Within r2SCAN+rVV10, Ac5RaSb2Te4 [No. 123] is found to have a unit cell volume of 467.6 Å³, a number of atoms in the cell of 12 and a volume per atom of 38.97 Å³.